{"formula": "titanium sesquioxide", "sg": "#71", "experiment": "Ti2O3 (α-Al2O3 type, R-3c): shear modulus 94.51 GPa (296 K, Hill average of single-crystal constants, ultrasonic pulse)", "xc": "r²SCAN", "shear modulus of elasticity [GPa]": 103, "modulus of elasticity [GPa]": 260}
{"formula": "vanadyl trifluoride", "sg": "#29", "xc": "r2SCAN+rVV10", "conduction-band density-of-states effective mass [mₑ]": 18, "effective density of states at the conduction band edge at 300 K [cm^-3]": 1.9e+21, "energy distance from the lowest conduction band to the next [eV]": 0.00, "hole effective mass mh* [mₑ]": 6.1, "mdh* [mₑ]": 7.1, "effective DOS Nv (T = 300 K) [cm^-3]": 4.8e+20}
{"formula": "MgTa2O6", "sg": "Cmmm", "xc": "PBEsol", "enthalpy of formation [eV per atom]": -2.91}
{"formula": "Ru₄Si₃", "sg": "#62", "xc": "r²SCAN", "bulk modulus B [GPa]": 253}